- Ag2Te4O11 (P-1): r²SCAN calculated bandgap energy 1.86 eV
- Cu2O3 (Fdd2): SCAN calculated smallest direct gap 0.42 eV
- LaYNi2Si2 (P-3m1): r²SCAN lightness in the CIE L*a*b* color space 76, colour parameter a* 4, CIELAB yellow-blue coordinate b* 10, CIELAB chroma C* 11
- HfCuAuIn (F-43m): r²SCAN K0 141 GPa
- ideal β-cristobalite SiO2, (1 1 1)-oriented surface, a half-occupied layer of O termination above Si, from the bulk band edges: HSE surface ionisation energy 11.39 eV [measured: SiO2 (amorphous): surface ionisation energy = 9.4 eV]
- Na3LaMn3O3(AsO4)3 (P63/m): r2SCAN+U hole effective mass in the ab plane 24 m_e, hole effective mass along [001] 1.9 m_e
- C6H8N2O6 (C2/c): r2SCAN+rVV10 shifted to the HSE06 gap long-wavelength limit of the optical refractive index n∞ 1.72, optical dielectric constant 2.95, index of refraction at 589 nm 1.75, optical birefringence (λ → ∞) 0.340, optical anisotropy Δn (589 nm) 0.376, reciprocal dispersive power 28
- Nb6VRu5 (Cmmm): r²SCAN abs. cross section per particle volume (small sphere in water, 400–700 nm) 8.5 μm²/μm³, abs. cross section per particle volume (small sphere in water, 700–1350 nm) 3.4 μm²/μm³
- VIrPt2 (Ama2): r2SCAN + SOC magnetocrystalline anisotropy coefficient 2.23 MJ/m³, magnetic anisotropy energy (MAE) 0.80 meV per magnetic atom
- K2ThCl8 (C2/m): r2SCAN+rVV10 heat of formation -2.02 eV per atom
- Cs2AgSbCl6 double perovskite (Fm-3m), (111) surface: r2SCAN+rVV10 (remark: may be polar) surface energy γ 0.44 J/m^2
- C4H7N3Se2 (P21/c): rVV10 (remark: doubtful: the cells may differ in a second way, such as a distortion that only some of them made, so their differences needn't come from the stated change) electron band mass 0.50 m_e
- K2Fe(SO4)2·6H2O (P21/c), (0 1 0)-oriented surface, O termination above H: r2SCAN+U depth of empty surface states below the conduction band minimum 0.35 eV, azimuthally averaged tensile surface stress 0.1 N/m
- Be2SiO4 (I-42d), temperature: 300, mass of: Si, mass: 72.6: Boltzmann equation in r2SCAN, with Si's mass set to 72.6 off-diagonal share of the phonon thermal conductivity at room temperature from r2SCAN Boltzmann transport with one atomic species assigned a different mass 0.62 %, relative weight of four-phonon processes in the scattering of heat-conducting phonons at room temperature after changing the mass of one atomic species (r2SCAN Boltzmann transport) 1.5 %, mean free path above which phonons carry half of the heat at room temperature (Boltzmann transport equation, r²SCAN, altered mass for one element) 151.0 nm, lattice thermal conductivity along the a axis at room temperature from the Boltzmann transport equation in r2SCAN with the atomic mass of one element changed 65.44 W/m-K, b-axis lattice thermal conductivity at room temperature (BTE, r2SCAN) with the atomic mass of one element changed 65.44 W/m-K, c-axis lattice thermal conductivity at room temperature from the Boltzmann transport equation in r2SCAN with the atomic mass of one element altered 67.72 W/m-K
- SrPt2CuAl (I-4m2): r²SCAN closest Pt–Al contact distance 2.53 Å, closest Pt–Cu contact distance 2.53 Å, closest Sr–Pt contact distance 3.22 Å
- SrHf4(PO4)6 (R-3): r²SCAN B/G 1.32, longitudinal acoustic velocity 5.37 km s⁻¹, shear-wave speed cs 3.30 km s⁻¹, mean acoustic wave velocity 3.64 km s⁻¹, θ_Debye 444 K, κph,min 1.1 W/m-K